{"formula": "intermetallic Ca3Cd2Hg", "sg": "P-3m1", "xc": "PET-OMAD-S (machine-learned potential)", "cell volume per atom [Å³/atom]": 26.4}
{"formula": "zinc nickel oxide Zn3NiO4", "sg": "Pm-3m", "xc": "GGA-PBE", "largest atomic magnetic moment [μ_B]": 1.40, "magnetic polarization J [T]": 0.00, "energy of the lowest non-ferromagnetic order relative to the ferromagnetic state [meV per magnetic atom]": -285}
{"formula": "barium hexafluoroplumbate (BaPbF6)", "sg": "R-3m", "xc": "HSE", "theoretical electronic band gap [eV]": 5.52}
{"formula": "CsNbP2O8", "sg": "P2_1/m", "case": "gap: G0W0", "xc": "the Bethe-Salpeter equation (on r2SCAN's bands)", "Bethe-Salpeter binding energy E_b of the first singlet exciton [eV]": 1.291, "splitting between the lowest singlet and the lowest bright exciton [meV]": 53, "energy of the first non-dark singlet exciton relative to the lowest singlet [meV]": 53, "total oscillator strength of the lowest bright exciton [per nm³]": 0.26, "lowest bright exciton oscillator strength for optimally polarised light [per nm³]": 0.8, "singlet–triplet energy gap ΔE_ST [meV]": 301.5}
{"formula": "WSi3C4", "sg": "P3m1", "xc": "SCAN", "mean density of states in a window of roughly ±0.2 eV centred on E_F [states/eV per atom]": 0.232}
{"formula": "actinium cobalt aluminum oxide Ac2CoAlO6", "sg": "Fm-3m", "xc": "r2SCAN+U", "cell volume per atom [Å³/atom]": 11.5}
{"formula": "cadmium vanadium chloride Cd2VCl6", "sg": "R-3", "xc": "GGA-PBE", "E_f [eV/atom]": -1.17}
{"formula": "scandium aluminum oxide Sc5Al3O12", "sg": "Ia-3d", "xc": "r²SCAN", "remark": "without LO-TO splitting", "top zone-centre optical mode [cm-1]": 868}
{"formula": "PbCO3", "sg": "P213", "xc": "r2SCAN with spin-orbit coupling", "valence-band-edge spin splitting calculated with r²SCAN [meV]": 3, "CBM spin splitting (r2SCAN) [meV]": 86, "Rashba coupling strength α_R at the bottom of the conduction band in r2SCAN [eV Å]": 0.58, "r²SCAN single-axis weight of the spin polarisation at the bottom of the conduction band [%]": 33, "r²SCAN-calculated overall uniaxial share of spin polarisation at the conduction band edge [%]": 33}
{"formula": "yttrium tin silicide YSnSi", "sg": "Cmcm", "xc": "GGA-PBEsol", "square-wire resistivity ρ (w = 8 nm, T = 300 K) [μΩ cm]": 20.5}
{"formula": "MoWN3F3", "sg": "Cm", "case": "-2.4% biaxial strain in the (100) plane", "xc": "GGA-PBEsol", "lattice parameter a [Å]": 7.857, "b lattice parameter [Å]": 7.793, "lattice constant c [Å]": 3.849, "density [g cm⁻³]": 5.339, "⟨d_NN⟩ [Å]": 1.849, "minimum distance from N to its nearest neighbors [Å]": 1.706}
{"formula": "ordered Sn0.5Ge0.5O2", "sg": "Cmmm", "case": "+3% uniaxial strain along [001]", "xc": "WC", "theoretical electronic band gap [eV]": 0.36}
{"formula": "cesium silver gold antimonide CsAgAuSb", "sg": "P3_212", "xc": "HSE", "theoretical electronic band gap [eV]": 1.78}
{"formula": "LiCl·6H2O", "sg": "C2", "xc": "r2SCAN+D3, harmonic", "lowest zone-center optical phonon frequency from r2SCAN (imaginary modes shown as negative) [cm-1]": 55, "maximum Γ-point phonon frequency ω_max (r²SCAN, no non-analytic term correction) [cm-1]": 3555, "lowest cell-doubling phonon frequency (r2SCAN, negative if imaginary) [cm-1]": 28, "phonon ω_min (r2SCAN, negative if imaginary, else 0) [cm-1]": 0, "r²SCAN maximum phonon frequency ω_max [cm-1]": 3612, "avg. phonon freq. (DFT, r2SCAN) [cm-1]": 1163}
{"formula": "yttrium palladium antimonide Y5Pd2Sb", "sg": "I4/mcm", "xc": "r²SCAN", "magnetic moment [Bohr magnetons per atom]": 0.00}
{"formula": "NaReO4", "sg": "I-42m", "xc": "r²SCAN", "theoretical minimum direct band gap [eV]": 4.02}